* BiMgSe2 (space group R-3m): G0W0 from r2SCAN τe at 2 eV (G₀W₀) 5.1 fs, inelastic mean free path (IMFP) of 2 eV electrons from G₀W₀ 4.3 nm, inelastic mean free path (IMFP) of 5 eV electrons from G₀W₀ 2.7 nm, inelastic lifetime τ of 2 eV holes in the G0W0 approximation 1.3 fs, hole IMFP at 2 eV (G0W0) 0.8 nm
* CaHf3N4 (space group R-3m), start: r²SCAN: G0W0 from r2SCAN τe at 2 eV (G₀W₀) 6.3 fs, inelastic mean free path (IMFP) of 2 eV electrons from G₀W₀ 4.3 nm, inelastic lifetime τ of 2 eV holes in the G0W0 approximation 4.8 fs, hole IMFP at 2 eV (G0W0) 2.8 nm, inelastic mean free path (IMFP) of 5 eV electrons from G₀W₀ 0.8 nm
* Li3Cu4Al2 (space group P-3m1): G0W0 from r2SCAN τe at 2 eV (G₀W₀) 9.5 fs, inelastic mean free path (IMFP) of 2 eV electrons from G₀W₀ 10.0 nm, inelastic mean free path (IMFP) of 5 eV electrons from G₀W₀ 2.28 nm, inelastic lifetime τ of 2 eV holes in the G0W0 approximation 10.1 fs, hole IMFP at 2 eV (G0W0) 4.0 nm
* WGe2 (space group I4/mmm): G0W0 from r2SCAN τe at 2 eV (G₀W₀) 16.2 fs, inelastic mean free path (IMFP) of 2 eV electrons from G₀W₀ 10.0 nm, inelastic mean free path (IMFP) of 5 eV electrons from G₀W₀ 2.6 nm, inelastic lifetime τ of 2 eV holes in the G0W0 approximation 15.9 fs, hole IMFP at 2 eV (G0W0) 6.8 nm